With DFT (r2SCAN), we obtain for Ru2ZnP (ruthenium zinc phosphide) (space group Cmcm, No. 63) a 11 component of the elastic stiffness tensor in Voigt notation of 293 GPa, a 12 component of the elastic stiffness tensor in Voigt notation of 157 GPa, a 13 component of the elastic stiffness tensor in Voigt notation of 148 GPa, a 22 component of the elastic stiffness tensor in Voigt notation of 269 GPa, a 23 component of the elastic stiffness tensor in Voigt notation of 163 GPa and a 33 component of the elastic stiffness tensor in Voigt notation of 381 GPa.

With DFT (r2SCAN), we obtain for intermetallic Mg3CuAu2 (space group Cmmm, No. 65) a 44 component of the elastic stiffness tensor in Voigt notation of 62.0 GPa, a 55 component of the elastic stiffness tensor in Voigt notation of 63.6 GPa and a 66 component of the elastic stiffness tensor in Voigt notation of 15.4 GPa.

With DFT (r2SCAN), we obtain for BaLaAg2 (space group Pmn21) a 44 component of the elastic stiffness tensor in Voigt notation of 11.9 GPa, a 55 component of the elastic stiffness tensor in Voigt notation of 13.8 GPa and a 66 component of the elastic stiffness tensor in Voigt notation of 13.9 GPa.

Calculations on CaNTe (space group P2_1/c, No. 14) with r2SCAN+rVV10 yield a 11 component of the elastic stiffness tensor in Voigt notation of 32.3 GPa, a 12 component of the elastic stiffness tensor in Voigt notation of 6.3 GPa, a 13 component of the elastic stiffness tensor in Voigt notation of 9.6 GPa, a 22 component of the elastic stiffness tensor in Voigt notation of 63.6 GPa, a 23 component of the elastic stiffness tensor in Voigt notation of 26.7 GPa and a 33 component of the elastic stiffness tensor in Voigt notation of 61.8 GPa.

Calculations on ordered Mg0.2Zn0.8Pd (space group P4/mmm, No. 123) with DFT (r2SCAN) yield a 11 component of the elastic stiffness tensor in Voigt notation of 220 GPa, a 12 component of the elastic stiffness tensor in Voigt notation of 89.1 GPa, a 13 component of the elastic stiffness tensor in Voigt notation of 131 GPa, a 33 component of the elastic stiffness tensor in Voigt notation of 170 GPa, a 44 component of the elastic stiffness tensor in Voigt notation of 82.2 GPa and a 66 component of the elastic stiffness tensor in Voigt notation of 57.2 GPa.

With DFT (r2SCAN), we obtain for intermetallic Ti2Zn2Al (space group Cmmm, No. 65) a 44 component of the elastic stiffness tensor in Voigt notation of 42.4 GPa, a 55 component of the elastic stiffness tensor in Voigt notation of 89.7 GPa and a 66 component of the elastic stiffness tensor in Voigt notation of 102 GPa.

Calculations on Cu2RhO2(SeO4) (space group C2/c, No. 15) with DFT (r2SCAN) yield a 46 component of the elastic stiffness tensor in Voigt notation of 2.3 GPa.

With DFT (r2SCAN), we obtain for Hf4InSnN2 (space group P-6m2) a 11 component of the elastic stiffness tensor in Voigt notation of 269 GPa, a 12 component of the elastic stiffness tensor in Voigt notation of 81.0 GPa, a 13 component of the elastic stiffness tensor in Voigt notation of 117 GPa, a 33 component of the elastic stiffness tensor in Voigt notation of 260 GPa and a 44 component of the elastic stiffness tensor in Voigt notation of 100 GPa.

Calculations on intermetallic La2RhAu3Ga4 (space group P-4m2, No. 115) with DFT (r2SCAN) yield a 11 component of the elastic stiffness tensor in Voigt notation of 153 GPa, a 12 component of the elastic stiffness tensor in Voigt notation of 64.9 GPa, a 13 component of the elastic stiffness tensor in Voigt notation of 95.4 GPa, a 33 component of the elastic stiffness tensor in Voigt notation of 139 GPa, a 44 component of the elastic stiffness tensor in Voigt notation of 41.7 GPa and a 66 component of the elastic stiffness tensor in Voigt notation of 13.7 GPa.

Calculations on La2IrGa2 (space group C2/m) with DFT (r2SCAN) yield a 44 component of the elastic stiffness tensor in Voigt notation of 28.1 GPa, a 55 component of the elastic stiffness tensor in Voigt notation of 34.9 GPa, a 66 component of the elastic stiffness tensor in Voigt notation of 17.6 GPa, a 15 component of the elastic stiffness tensor in Voigt notation of -3.3 GPa, a 25 component of the elastic stiffness tensor in Voigt notation of -4.1 GPa and a 35 component of the elastic stiffness tensor in Voigt notation of -12.9 GPa.

With DFT (r2SCAN), we obtain for intermetallic Ca2Pd2Cd (space group Immm, No. 71) a 44 component of the elastic stiffness tensor in Voigt notation of 17.7 GPa, a 55 component of the elastic stiffness tensor in Voigt notation of 23.6 GPa and a 66 component of the elastic stiffness tensor in Voigt notation of 30.9 GPa.

Calculations on Ag2As3 (space group C2/m) with DFT (r2SCAN) yield a 11 component of the elastic stiffness tensor in Voigt notation of 117 GPa, a 12 component of the elastic stiffness tensor in Voigt notation of 38.3 GPa, a 13 component of the elastic stiffness tensor in Voigt notation of 44.3 GPa, a 22 component of the elastic stiffness tensor in Voigt notation of 106 GPa, a 23 component of the elastic stiffness tensor in Voigt notation of 53.8 GPa and a 33 component of the elastic stiffness tensor in Voigt notation of 69.7 GPa.